DFT results

SnGe7 in P-43m, (100) surface
functional: DFT-r2SCAN
γ_surf: 0.99 J m-2

anti-CdCl2-type yttrium hypocarbide, at 300 K
functional: r²SCAN+rVV10
v_median of heat carriers along the axis of smallest κ: 3.2 km/s
median heat-carrier lifetime in the least thermally conductive direction: 67 ps

SrCaCd2O4 in Cmmm, No. 65
functional: r²SCAN shifted to the HSE06 gap
refractive index at 589 nm for light polarized along a: 2.29
index of refraction for b-polarized light (589 nm): 2.28
refractive index n_c at 589 nm: 2.28

C4H2KN5O6 in P21/c, No. 14
functional: r²SCAN+rVV10
Pugh's ductility index (B/G): 2.35
longitudinal acoustic velocity: 4.08 km/s
S-wave velocity V_S: 2.12 km/s
average sound velocity: 2.38 km/s
Θ_D: 317 K
minimum phonon thermal conductivity: 0.93 W/(m·K)